Simulation summary

anisotropic Eliashberg theory in PBEsol gives Mo₄NbN₃ (space group C2/m, #12) a superconducting temperature by anisotropic Eliashberg theory of 19.1 K.